hexagonal yttrium selenide YSe (space group P-6m2) / DFT (r2SCAN) / formation enthalpy: -1.97 eV/atom
tetragonal niobium telluride Nb<sub>5</sub>Te<sub>4</sub> (space group I4/m), boron-on-tellurium substitution (B<sub>Te</sub>), 1 in every 12 substituted / hybrid DFT (HSE06) / mean density of states in a window of roughly ±0.4 eV centred on E<sub>F</sub>: 0.427 states/eV per atom
monoclinic zinc indium tin nitride ZnInSnN<sub>3</sub> (space group Cc) / LMBJ / computed E<sub>gap</sub>: 1.08 eV
tetragonal Mn-Ir compound MnIr<sub>3</sub> (space group P4/mmm) / DFT-LDA (remark: not the ground state) / mean density of states in a window of roughly ±0.4 eV centred on E<sub>F</sub>: 1.050 states/eV per atom / largest single-site spin moment (m<sub>max</sub>): 1.835 μ_B